Ir5 La12 Pt2 (C2/m)
functional: r2SCAN meta-GGA
avg. Bader charge (La): 1.20 e
avg. Bader charge (Ir): -2.16 e
avg. Bader charge (Pt): -1.78 e

Al2 Fe1 Ni1 Pt2 Ti2 (P-4m2)
functional: r2SCAN meta-GGA
modulus of rigidity (G): 63.0 GPa
Young's modulus (Y): 170 GPa
Poisson's ratio (μ): 0.35
ρ: 9.76 g/cc
bulk modulus B: 187 GPa
A^U: 1.5

vanadium(IV) selenide, I_Se defect in a sheet, I doping level: 12.5%
functional: HISS
remark: doubtful
EA: 5.0 eV

Ti5Rh4Ga (P4/mmm)
functional: r2SCAN meta-GGA
reflectivity at 450 nm: 46 %
reflectivity at 550 nm: 45 %
reflectivity at 633 nm: 49 %
reflectivity at 650 nm: 49 %

sodium ferrite(210) slab (Fdd2)
functional: r2SCAN meta-GGA
remark: perhaps lowered by a distortion
surface energy per unit area: 0.8 J m-2

Ag2 Ir1 Na3 O6 (C2/m)
functional: r2SCAN meta-GGA
Fermi-level DOS including spin-orbit effects: 0.31 per eV per atom

Rh2 Te4 Zn1 (Fd-3m)
functional: HSE06 hybrid DFT
calculated band-gap energy: 0.5 eV

NaSr3Ta4O12 (Im-3)
functional: r2SCAN meta-GGA
minimum principal-axis plasma energy ħω_p,min: 4.45 eV
Ep,mid/Ep,max of the three principal plasma energies: 1
total solar absorptance of a smooth, flat surface: 36 %
luminous transmittance in daylight (10 nm film): 96 %
−Re(ε)/Im(ε) at a wavelength of 633 nm: 4.20
spectral reflectance at 633 nm: 79 %